Within r2SCAN with HSE06 band edges, a Zr-on-La substitution in CuLaOS (P4/nmm) is found to have a ZPL energy for hole capture by the 0 charge state of 1.60 eV, a structural relaxation energy after a defect of charge 0 captures a hole of 0.43 eV, an average phonon energy ⟨ħω⟩ for hole trapping at a defect of charge 0 of 30 meV, a lower-bound Huang-Rhys factor for capture of a hole by the defect with charge 0 of 14.2, a classical nonradiative hole-trapping barrier (defect charge 0 before capture) of 0.81 eV and a vertical emission energy for radiative hole capture by the 0 state of 1.18 eV.
FeSrSi₂O₆ (C2/c) was studied in r2SCAN+U, where its theoretical density equals 4.14 g/cm³ and its formation energy with respect to competing phases equals -2 meV/atom.
Ga on Ti's site in beta-Al2TiO5 (Cmcm) was studied in r2SCAN with HSE06 band edges (remark: further charges may be stable), where its ε(-1/0) − Ev equals 1.34 eV and its Ec − ε(-1/0) equals 3.42 eV.
GaPt₈Ba₃ (R3m) was studied in DFT-r2SCAN, where its per-atom electron population of the occupied Ga(4p) states equals 1.8 and its occupied Ga 4p band center relative to the Fermi level equals -3.69 eV.
Within DFT-r2SCAN, PtAgF₅ (C2/c) is found to have an atomic volume of 15.1 Å3/atom.
Within DFT-r2SCAN, In₆PtRhBa₂ (Immm) is found to have an ωp of 2.52 eV, an rms Fermi velocity ⟨v_F²⟩^(1/2) of 4.55 ×10⁵ m/s, an interconnect figure of merit ρλ of 36.4 ×10⁻¹⁶ Ω m², an ωp,min of 2.48 eV, a max. plasma freq. of 2.58 eV and a ρ0λ along the best axis of 35.6 ×10⁻¹⁶ Ω m².
Within DFT-PBEsol, In₅Ag₄ (C2/m) is found to have a calculated energy band gap of 0.00 eV.
Within DFT-r2SCAN, AlPd₄Sr₄ (P4₂/n) is found to have a minimum palladium–aluminum bond distance d_min of 2.42 Å and a minimum strontium–palladium bond distance d_min of 3.11 Å.
RhCeSi (Pnma) was studied in DFT-r2SCAN, where its CBM effective mass equals 2.20 m₀.
Within DFT-r2SCAN, CuCo₂V (Fm3̄m) is found to have an E_f of -0.02 eV per atom.
Within r2SCAN+U, Ti₂YO₅ (Pmmn) is found to have a volume dependence of the magnetic moment, ∂ln m/∂ln V of -0.02 and a hydrostatic bulk modulus of 103 GPa.
Within DFT-r2SCAN, Cu₂SrSi (Pmmn) is found to have an E_f of -0.31 eV per atom.
Within DFT-r2SCAN, Hf2GeSb (P63/mmc) is found to have a C11 of 169 GPa, a C12 of 71.6 GPa, a C13 of 92.0 GPa, a C33 of 188 GPa and a C44 of 108 GPa.
CaSi₂B₂O₈ (P1̄) was studied in DFT-r2SCAN, where its Fröhlich polaron constant α of conduction electrons equals 3.29, its Eb (electron polaron) equals 289 meV, its polaron effective mass m*p (electron) equals 2.0 m₀, its Fröhlich coupling constant α for holes equals 6.46 and its effective LO phonon energy ħω_LO equals 83 meV.
Within r2SCAN+U, CrFe₃Li₄O₈ (P4̄m2) is found to have a maximum local moment m_max of 3.95 μB, a spontaneous magnetization of 0.00 T and an E(lowest non-FM order) − E(FM) of -155 meV per magnetic atom.
Within DFT-PBEsol, SnInRu₂ (P4/mmm) is found to have a bulk modulus B of 191 GPa.